Calculated properties

r²SCAN run on CsCaP3O9 [Pnma], at 300 K finished: volumetric specific heat at constant volume = 1.59 MJ/(m³ K)
r²SCAN run on Na2Se2O7 [P-1], at 300 K finished: volumetric specific heat at constant volume = 2.23 MJ/(m³ K)
r²SCAN run on O4 Sb1 Sn1 [Cmmm], T = 300 K finished: volumetric specific heat at constant volume = 2.56 MJ/(m³ K), cubic force at classical thermal amplitudes (% of harmonic) = 14
r2SCAN+rVV10 run on RbAgUSe3 (rubidium silver uranium selenide) [Cmcm], T = 300 K finished: volumetric specific heat at constant volume = 1.42 MJ/(m³ K)
r²SCAN run on La3AgO6 (lanthanum silver oxide) [P2/m], T = 300 K finished: volumetric specific heat at constant volume = 2.25 MJ/(m³ K), cubic force at classical thermal amplitudes (% of harmonic) = 15